First-principles data

Q: What does r2SCAN+rVV10 give for RbTlAl2Br8 (space group R-3)?
A: The energy above the ground-state hull is 8 meV/atom, the cohesive energy of the solid is 3.27 eV/atom, the calculated density is 4.00 g/cm³ and the DFT+SOC formation energy is -1.371 eV/atom.

Q: What does r2SCAN+U give for tetragonal Sr2Co2O5 (space group P4/mmm, no. 123)?
A: The energy above the ground-state hull is 32 meV/atom and the calculated density is 5.52 g/cm³.

Task: estimate the r2SCAN result for tetragonal ordered Hg0.5Zn0.5Se2C2N2 (space group I-4, no. 82).
Answer: energy above the ground-state hull 345 meV/atom, cohesive energy of the solid 4.22 eV/atom, calculated density 3.65 g/cm³ and DFT+SOC formation energy 0.181 eV/atom

Task: estimate the r2SCAN+U result for monoclinic Ag2MnF6 (space group C2/m, no. 12).
Answer: energy above the ground-state hull 0.0 meV/atom and calculated density 5.26 g/cm³

Q: What does r2SCAN give for rhombohedral Sc3O3Se (space group R-3, no. 148)?
A: The energy above the ground-state hull is 103 meV/atom, the cohesive energy of the solid is 6.48 eV/atom and the calculated density is 4.17 g/cm³.

Q: What does r2SCAN+rVV10 give for cubic Li6GeI8 (space group Fm-3m, no. 225)?
A: The energy above the ground-state hull is 1 meV/atom, the cohesive energy of the solid is 2.85 eV/atom, the calculated density is 4.40 g/cm³ and the DFT+SOC formation energy is -1.138 eV/atom.

Task: estimate the r2SCAN result for hexagonal LiAuC2 (space group P-6m2, no. 187).
Answer: energy above the ground-state hull 450 meV/atom, cohesive energy of the solid 4.87 eV/atom, calculated density 5.86 g/cm³ and DFT+SOC formation energy 0.183 eV/atom

Task: estimate the r2SCAN+U result for monoclinic Li3PuCl7 (space group Cm, no. 8).
Answer: energy above the ground-state hull 41 meV/atom and calculated density 3.01 g/cm³

Task: estimate the r2SCAN+rVV10 result for rhombohedral ordered CdTe0.25S0.75 (space group R3m, no. 160).
Answer: energy above the ground-state hull 39 meV/atom, cohesive energy of the solid 2.81 eV/atom, calculated density 5.14 g/cm³ and DFT+SOC formation energy -0.677 eV/atom

Task: estimate the r2SCAN+rVV10 result for triclinic C8H15N5O8 (space group P-1, no. 2).
Answer: energy above the ground-state hull 106 meV/atom, cohesive energy of the solid 4.62 eV/atom and calculated density 1.73 g/cm³

Task: estimate the r2SCAN result for orthorhombic CsSrCuF6 (space group Imma, no. 74).
Answer: energy above the ground-state hull 9 meV/atom, cohesive energy of the solid 4.17 eV/atom and calculated density 4.29 g/cm³

Q: What does r2SCAN give for RbBaBiO4 (space group I4mm)?
A: The energy above the ground-state hull is 0.0 meV/atom, the cohesive energy of the solid is 4.16 eV/atom, the calculated density is 6.66 g/cm³ and the DFT+SOC formation energy is -1.751 eV/atom.

Q: What does r2SCAN+U give for trigonal Cs3CaNp2O9 (space group P3m1, no. 156)?
A: The energy above the ground-state hull is 94 meV/atom and the calculated density is 6.84 g/cm³.

Task: estimate the r2SCAN+U+rVV10 result for RbMnSbI6 (space group P312).
Answer: energy above the ground-state hull 48 meV/atom, calculated density 4.32 g/cm³ and DFT+SOC formation energy -0.779 eV/atom

Task: estimate the r2SCAN+rVV10 result for trigonal AgPbBiBr6 (space group P-31c, no. 163).
Answer: energy above the ground-state hull 25 meV/atom, cohesive energy of the solid 2.75 eV/atom, calculated density 5.64 g/cm³ and DFT+SOC formation energy -0.712 eV/atom

Q: What does r2SCAN+rVV10 give for monoclinic K2ErBiSe4 (space group P2/m, no. 10) (remark: 4f levels left out)?
A: The energy above the ground-state hull is 2 meV/atom, the calculated density is 5.52 g/cm³ and the DFT+SOC formation energy is -1.452 eV/atom.

Task: estimate the r2SCAN+rVV10 result for tetragonal Cs4Pb3Cl10 (space group I4/mmm, no. 139).
Answer: energy above the ground-state hull 25 meV/atom, cohesive energy of the solid 3.37 eV/atom, calculated density 4.03 g/cm³ and DFT+SOC formation energy -1.819 eV/atom

Task: estimate the r2SCAN+rVV10 result for HgInAlTe4 (space group I-4).
Answer: energy above the ground-state hull 0.0 meV/atom, cohesive energy of the solid 2.87 eV/atom, calculated density 6.05 g/cm³ and DFT+SOC formation energy -0.418 eV/atom

Task: estimate the r2SCAN result for LiYO2 (space group Pnma).
Answer: energy above the ground-state hull 0.0 meV/atom, cohesive energy of the solid 6.02 eV/atom and calculated density 4.29 g/cm³
Experimentally, LiYO2 (phase not stated) has a density of 4.12 g/cm³.

Q: What does r2SCAN give for monoclinic SrCuIrO6 (space group C2, no. 5)?
A: The energy above the ground-state hull is 83 meV/atom, the cohesive energy of the solid is 4.52 eV/atom, the calculated density is 5.99 g/cm³ and the DFT+SOC formation energy is -1.210 eV/atom.

Q: What does r2SCAN+U give for K3Ta2MoO9 (space group C2/m)?
A: The energy above the ground-state hull is 32 meV/atom, the calculated density is 6.31 g/cm³ and the DFT+SOC formation energy is -2.696 eV/atom.

Task: estimate the r2SCAN+rVV10 result for SnGe3Te4 (space group Pmn21).
Answer: energy above the ground-state hull 41 meV/atom, cohesive energy of the solid 3.29 eV/atom, calculated density 6.16 g/cm³ and DFT+SOC formation energy -0.074 eV/atom

Task: estimate the r2SCAN result for xenotime-type ScAsO4.
Answer: energy above the ground-state hull 0.0 meV/atom, cohesive energy of the solid 5.51 eV/atom and calculated density 4.41 g/cm³

Q: What does r2SCAN give for tetragonal V4Co5Sb5 (space group I-4, no. 82)?
A: The energy above the ground-state hull is 0.0 meV/atom, the cohesive energy of the solid is 4.17 eV/atom, the calculated density is 7.85 g/cm³ and the DFT+SOC formation energy is -0.233 eV/atom.